Calculated properties

HSE06 run on NaSmCoWO6 in P21 (remark: 4f levels left out) finished: calculated Eg (direct) = 3.59 eV